Simulation summary

[r2SCAN] Ta-Fe-Os-Al compound Ta2FeOsAl2 (Cmcm), (0 0 1) slab: γ_surf = 2.63 J m⁻²
[PET-OMat-S (machine-learned potential)] CoIrNiPtCu6 (Pm), 1 + 1 superlattice: θ_D from the mean sound velocity = 354.4 K
[PBEsol] Sc-Ni-Cd compound Sc3Ni2Cd (P4/mmm): C33 = 117.0 GPa, C44 = 55.36 GPa, Poisson's ratio from the Hill-averaged bulk and shear moduli = 0.310, polycrystalline longitudinal sound velocity = 5.111 km/s, S-wave velocity of the polycrystalline material = 2.683 km/s, θ_D from the mean sound velocity = 346.4 K
[r2SCAN+rVV10] CsBi5Te8 (C2/m): enthalpy of formation = -0.39 eV atom⁻¹